1. orthorhombic SiO₂ (silicon dioxide) (Pnma): r2SCAN formation enthalpy -2.84 eV atom⁻¹; vs measured: SiO2 (low-temperature quartz, P3121): formation enthalpy -911.5 kJ/mol (298 K)
2. tetragonal Hf₂Ni₈AgHg (P-4m2), superlattice period 1 + 1: mBEEF (remark: doubtful: it includes the strain energy of another functional's geometry) formation enthalpy -0.33 eV atom⁻¹
3. V2RuNi2Si4 (P3m1): PBEsol formation enthalpy -0.19 eV atom⁻¹
4. tetragonal Ti₃Fe₂Zn (P4/mmm): LDA formation enthalpy -0.44 eV atom⁻¹
5. cubic Mn₃Sn (Pm-3m): r2SCAN (remark: not the ground state) formation enthalpy 0.00 eV atom⁻¹
6. Fr2NaYCl6 (Fm-3m): r²SCAN+rVV10 formation enthalpy -2.52 eV atom⁻¹
7. tetragonal Sr₃Ag₂ (P4/mbm): SCAN formation enthalpy -0.26 eV atom⁻¹
8. tetragonal K₂ZnTiSe₄ (I-4): r²SCAN+rVV10 formation enthalpy -1.22 eV atom⁻¹
9. orthorhombic LiPaSnS₄ (Imma): r²SCAN+rVV10 formation enthalpy -1.32 eV atom⁻¹
10. Ra2PBr (R-3m): r²SCAN+rVV10 formation enthalpy -1.71 eV atom⁻¹
11. CsNaGe2O5 (P21/c): HSE06 formation enthalpy -1.80 eV atom⁻¹
12. trigonal ZrW₂Se₈ (P-3m1): rVV10 formation enthalpy -0.24 eV atom⁻¹
13. orthorhombic BaGaO₃ (Cmcm): r2SCAN formation enthalpy -2.16 eV atom⁻¹
14. LaTi₀.₅Cr₁.₅Al₂₀ (Fd-3m), randomly mixed alloy: r2SCAN formation enthalpy -0.17 eV atom⁻¹
15. orthorhombic CsPbF₃ (cesium lead trifluoride) (Ima2): r²SCAN+rVV10 formation enthalpy -2.71 eV atom⁻¹
16. monoclinic Li₃AsSe₃S (Cm): PET-MAD-S 1.6 (machine-learned potential) formation enthalpy -0.87 eV atom⁻¹
17. MgZnSi2As4 (Ama2): PBEsol formation enthalpy -0.13 eV atom⁻¹
18. orthorhombic Ca₂AlGa₇ (C222): optB88-vdW (remark: doubtful: it includes the strain energy of another functional's geometry) formation enthalpy -0.38 eV atom⁻¹
19. tetragonal MoAlGe (I4mm): RPA@r²SCAN formation enthalpy -0.21 eV atom⁻¹
20. tetragonal WRh₄Al₃ (P4/mmm): r²SCAN+SOC formation enthalpy -0.88 eV atom⁻¹
21. triclinic ZnPO₃F (P-1): r2SCAN formation enthalpy -2.32 eV atom⁻¹
22. monoclinic La₃Mg₄Al₂ (C2/m): r2SCAN formation enthalpy -0.19 eV atom⁻¹
23. orthorhombic Mg₂BeSi₃N₆ (Pna2₁): r2SCAN formation enthalpy -1.34 eV atom⁻¹
24. hexagonal CaBe₈N₆ (P-6): r²SCANh formation enthalpy -1.11 eV atom⁻¹